Simulation summary

HSE06 gives C16H20S2 [C222_1] a theoretical band gap of 2.76 eV.
HSE06+D3(BJ) predicts that VF2Cl2 [P2/c] has a theoretical band gap of 2.29 eV.
HSE06 predicts that C6H4BrNO2Pb [C2/c] has a theoretical band gap of 3.74 eV.
HSE06 gives Mg3AmP3 [P6_3/mmc] a theoretical band gap of 0.45 eV.
PBEsol predicts that MgSr5Ba3 [Imm2] (biaxially strained by +1.5% in the (010) plane, cell otherwise fixed) has a theoretical band gap of 0.00 eV.
HSE06 predicts that AlBaKTe3 [Pnma] has a theoretical band gap of 1.84 eV.
r²SCAN+rVV10 gives Ce2Cs2SeS3 [P3m1] a theoretical band gap of 0.78 eV.
r²SCAN gives a slab model of the (100) surface of RhHfSi (approx. thickness 13 Å, Zr instead of the outermost Hf) a theoretical band gap of 0.00 eV.